GePo3O8 [Ia-3] by DFT-HSE06 (remark: without LO-TO splitting) -> ω_max(Γ) 773 cm-1
Ca2ZnC6 [P-3m1], spin-orbit: if heavy by r²SCAN with the coupling to phonons -> Sommerfeld coefficient γ (r2SCAN, SOC-corrected where applicable) 8.42 mJ/(mol K²)
Ni9AlSn2 [P4/mmm] by DFT-r2SCAN -> mean atomic volume 12.0 Å³/atom
Sr3MnRuO7 [I4mm] by r²SCAN+U -> shortest Mn–O distance 1.89 Å, shortest Ru–O distance 1.92 Å, shortest Sr–O distance 2.42 Å